Calculated properties

crystal	symmetry	functional	result
InTe	Fm-3m	r2SCAN+rVV10	ε_2^inter(0.5 eV) 0.00; ε_2^inter(0.75 eV) 0.00; ε_2^inter(1 eV) 0.00; ε_2^inter(1.25 eV) 0.00; ε_2^inter(1.5 eV) 0.01; ε_2^inter(2 eV) 3.6
Ni3Zn2Ga2 intermetallic	#166	r²SCAN	ε_2^inter(3 eV) 9.0; ε_2^inter(5 eV) 8.6
Y4GaCSb	#63	r²SCAN	ε_2^inter(0.5 eV) 26; ε_2^inter(0.75 eV) 24; ε_2^inter(1 eV) 21; ε_2^inter(1.25 eV) 20; ε_2^inter(1.5 eV) 20; ε_2^inter(2 eV) 14
Hf2AuGa2 intermetallic	#127	r²SCAN	ε_2^inter(0.5 eV) 14; ε_2^inter(0.75 eV) 34; ε_2^inter(1 eV) 22; ε_2^inter(1.25 eV) 23; ε_2^inter(1.5 eV) 21; ε_2^inter(2 eV) 21
SrRhSi3	I4mm	r²SCAN	ε_2^inter(0.5 eV) 81; ε_2^inter(0.75 eV) 58; ε_2^inter(1 eV) 45; ε_2^inter(1.25 eV) 44; ε_2^inter(1.5 eV) 30; ε_2^inter(2 eV) 11
Ni4RhPt intermetallic	#123	r²SCAN	ε_2^inter(0.5 eV) 74; ε_2^inter(0.75 eV) 46; ε_2^inter(1 eV) 44; ε_2^inter(1.25 eV) 42; ε_2^inter(1.5 eV) 35; ε_2^inter(2 eV) 21
YMg9Pd2	I41/amd	r²SCAN	ε_2^inter(0.5 eV) 107; ε_2^inter(0.75 eV) 49; ε_2^inter(1 eV) 35; ε_2^inter(1.25 eV) 31; ε_2^inter(1.5 eV) 25; ε_2^inter(2 eV) 12
manganese niobium silicide (Mn2NbSi)	#225	r²SCAN	ε_2^inter(3 eV) 19; ε_2^inter(5 eV) 15